Computed values

F_O in alpha-magnesium pyrovanadate (Wyckoff position 4e (0.32, 0.63, 0.65), at the chemical potential limit most favorable to the defect) was studied in r2SCAN with HSE06 band edges (remark: further charges may be stable), where its formation energy (E_F = E_g/2) equals 0.40 eV.